{"formula": "ScHfTe4", "sg": "P2/m", "case": "2D form, 2L", "xc": "r²SCAN+D3(BJ)", "cleavage energy E_cl [J/m^2]": 0.4}
{"formula": "CaC12", "sg": "P6/mmm", "case": "2D form, 1 ML", "xc": "r²SCAN+D3(BJ)", "cleavage energy E_cl [J/m^2]": 0.4}
{"formula": "Cu2Sb2S5", "sg": "C2/m", "case": "2D form, 2L", "xc": "r²SCAN+D3(BJ)-ATM+SOC", "cleavage energy E_cl [J/m^2]": 0.3}
{"formula": "ZrTe", "sg": "P4/nmm", "case": "sheet, 2 layers", "xc": "vdW-DF3-opt2", "cleavage energy E_cl [J/m^2]": 0.6}
{"formula": "Au2BrI", "sg": "P4_2cm", "case": "2D form, 2L", "xc": "rVV10", "cleavage energy E_cl [J/m^2]": 0.4}
{"formula": "In3GaSe3S", "sg": "Pm", "case": "sheet, 1 layer", "xc": "SevenNet-l3i5+D3(BJ) (machine-learned potential)", "cleavage energy E_cl [J/m^2]": 0.3}
{"formula": "Ta3WSe8", "sg": "Cm", "case": "2D form, 2L", "xc": "r²SCAN+D3(BJ)", "cleavage energy E_cl [J/m^2]": 0.5}
{"formula": "VTe5", "sg": "Cmcm", "case": "2D form, 1 ML", "xc": "r²SCAN+D3(BJ)", "cleavage energy E_cl [J/m^2]": 0.3}
{"formula": "MnS2", "sg": "R-3m", "case": "2D form, 1 ML", "xc": "rev-vdW-DF2", "cleavage energy E_cl [J/m^2]": 0.3}
{"formula": "Hf3S5Te", "sg": "P31m", "case": "sheet, 2 layers", "xc": "rVV10", "cleavage energy E_cl [J/m^2]": 0.4}
{"formula": "CuClI", "sg": "C2/m", "case": "sheet, 1 layer", "xc": "rev-vdW-DF2", "cleavage energy E_cl [J/m^2]": 0.3}
{"formula": "Ga6Te4SeS", "sg": "Cm", "case": "2D form, 2L", "xc": "r²SCAN+D3(BJ)", "cleavage energy E_cl [J/m^2]": 0.3}
{"formula": "WMoS3Se", "sg": "Pmc2_1", "case": "2D form, 1 ML", "xc": "r²SCAN+D3(BJ)", "cleavage energy E_cl [J/m^2]": 0.5}
{"formula": "SnZnS2", "sg": "P6_3mc", "case": "2D form, 4L", "xc": "r²SCAN+rVV10", "cleavage energy E_cl [J/m^2]": 1.1}
{"formula": "Bi4Sb2Se4Te5", "sg": "Cm", "case": "2D form, 2L", "xc": "rVV10", "cleavage energy E_cl [J/m^2]": 0.4}
{"formula": "CaBi2O4", "sg": "R-3m", "case": "2D form, 1 ML", "xc": "DFT (LDA)", "cleavage energy E_cl [J/m^2]": 0.3}